{"formula": "HfPdRuGa", "sg": "#216", "xc": "HSE06", "mean atomic volume [Å3/atom]": 15.6}
{"formula": "MoWCo3", "sg": "#9", "xc": "PBEsol", "E_f [eV per atom]": 0.05}